{"compound": "Ba2CaTe3", "space_group": "P-3m1", "method": "DFT (PBEsol)", "static refractive index n(0) averaged over directions": 2.562}